Simulation summary

With r2SCAN, we obtain for K4Nb3SbO12 [R3m, no. 160] a hydrostatic piezoelectric charge coefficient of 13.7 pC/N, a minimum principal piezoelectric strain coefficient for a field along the polar axis of 3.8 pC/N, a largest shear piezoelectric strain constant of 37.2 pC/N and a maximum thickness-shear electromechanical coupling coefficient k² of 28.2 %.
Measurements on CuFeO2 (R-3m) find a density of 5.41 g/cm³ (delafossite, natural mineral). Calculations on delafossite CuFeO2 with PBE yield a mass per unit volume of 5.42 g/cm³, an energy relative to competing phases of 43 meV/atom and an E_coh of 4.57 eV per atom.
Calculations on Pb2InSnTe4 [R-3m] with PBEsol yield an ωln of 7.3 meV, a clean-limit London penetration depth of 86 nm, a ξ0 (clean limit) of 135 nm, a spread of SC gap Δ(k) over the FS of 20 % and a product λ⟨ω²⟩ of EPC constant and mean square phonon frequency of 54 meV².
With r2SCAN, we obtain for AuCu3-type ScIn3 [Pm-3m] (on the lattice of YIn3) a density of states within about 0.2 eV of the Fermi energy of 0.468 states/eV per atom and a Fermi-surface average of vF of 6.390 10⁵ m/s.
Calculations on TaO2I [Cmcm, no. 63] with PBEsol, harmonic yield a minimum PBEsol ω_opt at Γ (< 0 if imaginary) of 41 1/cm, a PBEsol wavenumber of the highest mode at q = 0 with no LO-TO correction of 782 1/cm, a lowest phonon frequency at cell-doubling q-points (PBEsol, negative if imaginary) of 10 1/cm, a most negative imaginary-mode wavenumber calculated with the PBEsol functional (0 if none) of 0 1/cm, a maximum phonon frequency (PBEsol) of 919 1/cm and a PBEsol mean phonon frequency ⟨ω⟩ of 287 1/cm.
With r2SCAN, we obtain for NaVN2 [I-42d, no. 122] a net magnetic moment μ of 0.00 μ_B/atom.
In the lab, BaTe (Fm-3m) shows a density of 5.13 g/cm³ (298 K) and a cohesive energy of 707 kJ/mol (heats of formation). Calculations on rock salt BaTe [Fm-3m, no. 225] with r²SCAN+rVV10 yield a mass per unit volume of 5.10 g/cm³, an energy relative to competing phases of -314 meV/atom and an E_coh of 4.48 eV per atom.
With HSEsol, we obtain for KTlS2 [I4/mcm, no. 140] a calculated minimum direct band gap of 2.42 eV, a mass per unit volume of 5.02 g/cm³ and an energy relative to competing phases of 11 meV/atom.
Calculations on scheelite-type EuAsO4 with PBEsol yield a PBEsol band gap excluding f states (at the Hubbard-I valence) of 4.1 eV.
With PET-OMAD-S (machine-learned potential), we obtain for Hg3STe2 [I-4m2] a frequency of the lowest Γ-point optical mode (negative values denote imaginary frequencies) of 10.24 1/cm.
Calculations on Gd9C2O6Cl2 [R-3m, no. 166] with PBE yield a mean atomic volume of 17.6 Å³/atom.
Calculations on Li4ZnIrO6 [C2] with r2SCAN yield a net magnetic moment μ of 0.00 μ_B/atom.
Calculations on AlB2N3 [I-4m2, no. 119] (+1% biaxial strain parallel to (100), zero out-of-plane strain) with LDA yield a strain energy of 3.421 meV/atom and an average in-plane stress (tensile positive) of 8.129 GPa.
Calculations on rock salt NaH with PBE yield a me* of 0.48 m₀.
With VASP (PBEsol), we obtain for zinc-doped GaSb containing 14 mol% AlSb, with a dopant concentration of 10^19.3 cm⁻³, after growth in 10^−1 bar of hydrogen at 700 °C and anion share 0.9 followed by annealing at 400 °C (remark: in holes, at the solubility limit) a base-10 logarithm of the doping limit per cm³ of 20.77.
Calculations on ZrAg [P4/nmm] (on the lattice of TiAg) with PBEsol yield a phonon-induced electrical resistivity parallel to the basal plane at 300 K of 12.70 μΩ cm and an electronic MFP λe (T = 300 K) of 10.39 nm.